Simulation summary

compound  symmetry  theory  result
Fe₄Ni₃  Immm, No. 71  MEAM (force field)  conventional cell volume (Z = 2) 162.0 Å³; volume per atom 11.57 Å³
PdTe2  Pa-3  MACE-MPA-0 (machine-learned potential)  conventional cell volume 300.7 Å³; number of formula units Z 4